Calculated properties

[r²SCAN+rVV10] RbEuZnS3 in No. 63: formation energy = -1.56 eV per atom
[r²SCAN + spin-orbit coupling] FeNiPd in No. 12: spin part of the magnetisation = 1.25 T